{"compound": "VRhSi", "space_group": "Pnma", "method": "r2SCAN meta-GGA", "volume scaling exponent of the magnetic moment": 1.69, "K [GPa]": 187}
{"compound": "Ca3Ag5F12", "space_group": "P-62m", "method": "r2SCAN meta-GGA", "volume scaling exponent of the magnetic moment": -0.03, "K [GPa]": 67.2}